Task: estimate the r²SCAN result for Ca2MgB2O6 (R-3m).
Answer: crystallographic density D_x 3.18 g/cm^3

Q: What does r²SCAN give for InPd9Ti2 (P4/mmm)?
A: The bare Drude plasma energy is 2.72 eV, the smallest principal value of unscreened ħω_p is 2.36 eV, the energy of the lowest plasmon mode is 8.96 eV, the localised surface plasmon Q factor (−ε_1/ε_2) for 633 nm light is 0.11, the solar absorptance α_s (opaque) is 37 % and the daylight transmittance of a 10 nm film is 12 %.

Task: estimate the HSE06 result for the barium aluminum borate difluoride (10-12) surface (P-62c) (top layer F (out of OF), then O (out of OF) and F, from the bulk band edges).
Answer: surface electron affinity (EA) 0.51 eV

Q: What does r²SCAN+SOC give for Sr2Sb (I4/mmm) (remark: The undoped crystal's own electrons and holes change the coefficient by 10 μV/K or more up to 10²⁰ per cm³ at 300 K, up to 10²¹ at 600 K and up to 10²¹ at 900 K, and the second set's often at heavier doping and lower temperature too. Those values, of which some even have their sign reversed, hang on the overlap, and on giving electrons and holes the same relaxation time. r2SCAN can close a real gap)?
A: The a-axis Seebeck coefficient α_a (undoped, T = 300 K) is 3 uV/K, the a-axis Seebeck coefficient α_a (undoped, T = 600 K) is -2 uV/K, the a-axis Seebeck coefficient α_a (undoped, T = 900 K) is -11 uV/K and the Seebeck coefficient along c at zero doping and T = 900 K is -31 uV/K.

Q: What does r²SCAN give for CeB2C (R-3m)?
A: The R at λ = 450 nm is 44 %, the R at λ = 550 nm is 48 %, the R at λ = 633 nm is 45 % and the R at λ = 650 nm is 46 %.

Task: estimate the r²SCAN result for PtFeMo2 (P4/mmm).
Answer: EFG asymmetry (Mo) 0.00, electric field gradient V_zz at Fe -2.27 ×10²¹ V/m² and EFG asymmetry (Fe) 0.00

Task: estimate the r²SCAN result for Co7Mg2Sc10B16 (P6/mmm).
Answer: crystallographic density D_x 4.47 g/cm^3, formation energy with respect to competing phases 120 meV per atom, energy of cohesion 5.58 eV/atom and electronic density of states at the Fermi level N(E_F) 0.37 per eV per atom

Task: estimate the r²SCAN with hybrid band edges result for amorphous Si0.9Tm0.1O1.95 on 4H-SiC (remark: a learned potential made the glass; 4f levels left out).
Answer: hole injection barrier 3.05 eV

Task: estimate the rVV10 result for HgSnSe2 (Pmmn).
Answer: minimum optical phonon frequency ω_min at the Γ point (imaginary modes negative) -57.43 cm-1, R at 589 nm 56.06 %, refractive index at 589 nm 4.209, refractive index at 193 nm 1.263 and extinction coefficient κ (λ = 193 nm) 1.572

Task: estimate the PBE0 result for the N_O-Ti_Hf complex in hafnium(IV) silicate (I41/amd) (remark: N_O–Ti_Hf(+5) may not be converged; N_O–Ti_Hf(+4) may not be converged; the host may rearrange around N_O–Ti_Hf(+4); the host may rearrange around N_O–Ti_Hf(+5)).
Answer: transition level (4+/5+) above E_v 0.54 eV

Q: What does r²SCAN, from the elastic constants give for Sc2GeTe4 (C2/m)?
A: The polycrystalline longitudinal sound velocity is 3.71 km/s, the shear-wave speed in the polycrystal is 2.13 km/s and the Debye temperature θ_D calculated from elastic constants is 226 K.

Task: estimate the r²SCAN result for AlNbPd2 (Fm-3m).
Answer: calculated E_g 0.00 eV